With r²SCAN, we obtain for the GaSb(001)–Y interface an interface energy of -2.45 J/m².